First-principles data

Calculations on InAl3Sb2P2 in P3m1 with rMS-RPBEl yield a unit-cell volume of 213.2 Å³ and a number of formula units Z of 1.